{"formula": "tetragonal Ba2MgAu7", "sg": "P-4m2, no. 115", "xc": "r²SCAN", "volume-specific absorption cross-section σ_abs/V of a small sphere in H₂O (400–700 nm) [μm²/μm³]": 30, "volume-specific absorption cross-section σ_abs/V of a small sphere in H₂O (700–1350 nm) [μm²/μm³]": 5.9}
{"formula": "cubic PrPt2", "sg": "Fd-3m, no. 227", "xc": "r²SCAN", "volume-specific absorption cross-section σ_abs/V of a small sphere in H₂O (400–700 nm) [μm²/μm³]": 13, "volume-specific absorption cross-section σ_abs/V of a small sphere in H₂O (700–1350 nm) [μm²/μm³]": 4.1}
{"formula": "tetragonal LiRh2Si2", "sg": "P4/mbm, no. 127", "xc": "r²SCAN", "volume-specific absorption cross-section σ_abs/V of a small sphere in H₂O (400–700 nm) [μm²/μm³]": 14, "volume-specific absorption cross-section σ_abs/V of a small sphere in H₂O (700–1350 nm) [μm²/μm³]": 8.1}
{"formula": "tetragonal WRu3", "sg": "I4/mmm, no. 139", "xc": "r²SCAN", "volume-specific absorption cross-section σ_abs/V of a small sphere in H₂O (400–700 nm) [μm²/μm³]": 7.8, "volume-specific absorption cross-section σ_abs/V of a small sphere in H₂O (700–1350 nm) [μm²/μm³]": 2.5}
{"formula": "monoclinic BaPd2Sn2", "sg": "C2/m, no. 12", "xc": "r²SCAN", "volume-specific absorption cross-section σ_abs/V of a small sphere in H₂O (400–700 nm) [μm²/μm³]": 28, "volume-specific absorption cross-section σ_abs/V of a small sphere in H₂O (700–1350 nm) [μm²/μm³]": 7.1}
{"formula": "orthorhombic Ti4N", "sg": "Cmmm, no. 65", "xc": "r²SCAN", "volume-specific absorption cross-section σ_abs/V of a small sphere in H₂O (400–700 nm) [μm²/μm³]": 13, "volume-specific absorption cross-section σ_abs/V of a small sphere in H₂O (700–1350 nm) [μm²/μm³]": 4.5}
{"formula": "tetragonal La5IrS4", "sg": "I4/mmm, no. 139", "xc": "r2SCAN+rVV10", "volume-specific absorption cross-section σ_abs/V of a small sphere in H₂O (400–700 nm) [μm²/μm³]": 21, "volume-specific absorption cross-section σ_abs/V of a small sphere in H₂O (700–1350 nm) [μm²/μm³]": 16}
{"formula": "hexagonal MgRh6SiAs3", "sg": "P-6m2, no. 187", "xc": "r²SCAN", "volume-specific absorption cross-section σ_abs/V of a small sphere in H₂O (400–700 nm) [μm²/μm³]": 13, "volume-specific absorption cross-section σ_abs/V of a small sphere in H₂O (700–1350 nm) [μm²/μm³]": 4.9}
{"formula": "tetragonal Sr2Au4GaGe3", "sg": "P-4m2, no. 115", "xc": "r²SCAN", "volume-specific absorption cross-section σ_abs/V of a small sphere in H₂O (400–700 nm) [μm²/μm³]": 23, "volume-specific absorption cross-section σ_abs/V of a small sphere in H₂O (700–1350 nm) [μm²/μm³]": 6.1}
{"formula": "monoclinic La3Ni2Ge4", "sg": "C2/m, no. 12", "xc": "r²SCAN", "volume-specific absorption cross-section σ_abs/V of a small sphere in H₂O (400–700 nm) [μm²/μm³]": 15, "volume-specific absorption cross-section σ_abs/V of a small sphere in H₂O (700–1350 nm) [μm²/μm³]": 7.4}
{"formula": "Nb2RhPd6", "sg": "C2/m", "xc": "r²SCAN", "volume-specific absorption cross-section σ_abs/V of a small sphere in H₂O (400–700 nm) [μm²/μm³]": 9.0, "volume-specific absorption cross-section σ_abs/V of a small sphere in H₂O (700–1350 nm) [μm²/μm³]": 3.5}
{"formula": "tetragonal SrRh4As3", "sg": "P4/mmm, no. 123", "xc": "r²SCAN", "volume-specific absorption cross-section σ_abs/V of a small sphere in H₂O (400–700 nm) [μm²/μm³]": 19, "volume-specific absorption cross-section σ_abs/V of a small sphere in H₂O (700–1350 nm) [μm²/μm³]": 4.8}
{"formula": "ScMg2Pd3", "sg": "Cmmm", "xc": "r²SCAN", "volume-specific absorption cross-section σ_abs/V of a small sphere in H₂O (400–700 nm) [μm²/μm³]": 27, "volume-specific absorption cross-section σ_abs/V of a small sphere in H₂O (700–1350 nm) [μm²/μm³]": 4.5}
{"formula": "orthorhombic Cu2PdSn", "sg": "Pmmn, no. 59", "xc": "r²SCAN", "volume-specific absorption cross-section σ_abs/V of a small sphere in H₂O (400–700 nm) [μm²/μm³]": 24, "volume-specific absorption cross-section σ_abs/V of a small sphere in H₂O (700–1350 nm) [μm²/μm³]": 3.0}
{"formula": "monoclinic CaMg3Ga2", "sg": "C2/m, no. 12", "xc": "r²SCAN", "volume-specific absorption cross-section σ_abs/V of a small sphere in H₂O (400–700 nm) [μm²/μm³]": 13, "volume-specific absorption cross-section σ_abs/V of a small sphere in H₂O (700–1350 nm) [μm²/μm³]": 4.5}
{"formula": "hexagonal YAuSb", "sg": "P63/mmc, no. 194", "xc": "r²SCAN", "volume-specific absorption cross-section σ_abs/V of a small sphere in H₂O (400–700 nm) [μm²/μm³]": 13, "volume-specific absorption cross-section σ_abs/V of a small sphere in H₂O (700–1350 nm) [μm²/μm³]": 3.2}